{"compound": "ordered Hf₀.₇₅Ti₀.₂₅C", "space_group": "Pm3̄m", "method": "LDA", "conventional cell volume [Å³]": 91.99, "number of atoms in the cell": 8}
{"compound": "delta′-Ti₂N", "space_group": "I4₁/amd", "method": "OFR2", "unit cell volume [Å³]": 149.5, "number of formula units Z": 4, "volume per atom [Å³]": 12.46}
{"compound": "PbSnZn2S4", "space_group": "R3m", "method": "LDA", "unit cell volume (hexagonal axes) [Å³]": 472.9, "number of formula units Z": 3, "volume per atom [Å³]": 19.70}
{"compound": "LiGdW2O8", "space_group": "P2/c", "method": "r2SCAN+U", "unit-cell volume [Å³]": 281.8, "number of atoms in the cell": 24, "volume per atom [Å³]": 11.74}
{"compound": "Cu₃Ru₂", "space_group": "P3̄m1", "method": "r2SCAN", "unit cell volume [Å³]": 250.8, "number of atoms in the cell": 20}
{"compound": "spinel Ni₃S₄", "method": "LDA", "unit cell volume [Å³]": 781.6, "number of formula units Z": 8, "volume per atom [Å³]": 13.96}
{"compound": "NiPdPtMn", "space_group": "Pmmm", "method": "SevenNet-0 (machine-learned potential)", "unit cell volume (4 atoms) [Å³]": 54.81}
{"compound": "Ru₂LuSi₂", "space_group": "I4/mmm", "method": "r2SCAN", "cell volume [Å³]": 161.4, "number of formula units Z": 2}